Simulation summary

Mn₃Cr₄CmO₁₂ (No. 204); r2SCAN+U; net moment 17 μB per formula unit; magnetisation 0.98 T
BaCuCmO₂(BO₃) (No. 100); DFT (r2SCAN); net moment 0.00 μB per formula unit